DFT results

Calculations on hexagonal WN (0001) on top of cubic Rb$_2$Te (111) with r²SCAN+rVV10 with HSE06 band edges (remark: this method failed a lab check: a barrier's change between two metals on one substrate) yield an n-type SBH of 2.33 eV and a p-type SBH of 0.190 eV.
Calculations on Pnma PdGe(101) on F-43m BP(110) with r²SCAN+rVV10 with HSE06 band edges (remark: this method failed a lab check: a barrier's change between two metals on one substrate) yield an n-type SBH of 1.32 eV and a p-type SBH of 0.631 eV.
With r²SCAN with HSE06 band edges, we obtain for the interface between CoSi and ZnTe (001) (remark: this method failed a lab check: a barrier's change between two contacts on one III–V crystal; this method failed a lab check: a barrier's change between two nitrides or other such compounds on Si or Ge) an n-type SBH of 1.08 eV and a p-type SBH of 0.876 eV.
With r²SCAN+rVV10 with HSE06 band edges, we obtain for Cu(111) on MgCO3(10−14) (calcite structure) an n-type SBH of 2.68 eV.